Calculated properties

strontium chromium osmium oxide Sr2CrOsO6 (P21/m); r2SCAN+U; theoretical density 7.15 g/cm^3; E_compound − E_competing phases 28 meV atom⁻¹
Ni6GaSi (P4/mmm); DFT-PBEsol (remark: doubtful); electronic DOS in a window of about ±0.4 eV centered on the Fermi energy 0.724 states/eV per atom
cesium hydride CsH (I41/amd); hybrid DFT (HSE06); calculated energy gap 3.0 eV [observed: CsH (Fm-3m): band gap = 4.4 eV (at zero pressure)]
YCuTeS (P21/c); r2SCAN+D4; magnetic moment 0.0 μB per atom